Computed values

r²SCAN+rVV10 run on ordered Sr0.5Ca0.5Se0.5S0.5 (R3m, no. 160) finished: Sr-projected mean phonon frequency = 125 cm⁻¹, Ca-projected mean phonon frequency = 176 cm⁻¹, Se-projected mean phonon frequency = 131 cm⁻¹, S-projected mean phonon frequency = 204 cm⁻¹
r2SCAN run on NbFe6Ge6 (niobium iron germanide) (P6/mmm, no. 191) finished: Nb-projected mean phonon frequency = 151 cm⁻¹, Fe-projected mean phonon frequency = 223 cm⁻¹, Ge-projected mean phonon frequency = 171 cm⁻¹
r2SCAN run on CaVOS2 (C2/m, no. 12) finished: Ca-projected mean phonon frequency = 188 cm⁻¹, V-projected mean phonon frequency = 193 cm⁻¹, O-projected mean phonon frequency = 408 cm⁻¹, S-projected mean phonon frequency = 232 cm⁻¹
r²SCAN+U run on ZnNi2O4 (I41/a) finished: Zn-projected mean phonon frequency = 188 cm⁻¹, Ni-projected mean phonon frequency = 309 cm⁻¹, O-projected mean phonon frequency = 469 cm⁻¹
r2SCAN run on ordered Hg0.5Zn0.5S (Cm, no. 8) finished: Hg-projected mean phonon frequency = 57 cm⁻¹, Zn-projected mean phonon frequency = 144 cm⁻¹, S-projected mean phonon frequency = 255 cm⁻¹
r2SCAN run on Gd6IrO12 (gadolinium iridium oxide) (R-3, no. 148) finished: Gd-projected mean phonon frequency = 138 cm⁻¹, Ir-projected mean phonon frequency = 196 cm⁻¹, O-projected mean phonon frequency = 405 cm⁻¹
r2SCAN run on La3OsO7 (lanthanum osmium oxide) (Cmcm, no. 63) finished: La-projected mean phonon frequency = 133 cm⁻¹, Os-projected mean phonon frequency = 187 cm⁻¹, O-projected mean phonon frequency = 383 cm⁻¹
r²SCAN+rVV10 run on BaTbAgS3 (barium terbium silver sulfide) (C2/m, no. 12) finished: Ag-projected mean phonon frequency = 59 cm⁻¹, Ba-projected mean phonon frequency = 96 cm⁻¹, Tb-projected mean phonon frequency = 104 cm⁻¹, S-projected mean phonon frequency = 218 cm⁻¹